Computed values

tetragonal Mg2SeTe (P4/mmm, #123) / r²SCAN / unit-cell volume: 93.84 Å³ / number of formula units Z: 1
Pb2GeSe2Te (P3m1) / MACE-MPA-0 (machine-learned potential) / unit-cell volume: 177.7 Å³ / number of formula units Z: 1